First-principles data

NaRaPO₄ [P3m1]
functional: DFT (r2SCAN)
unit cell volume: 208.6 Å³
number of formula units Z: 2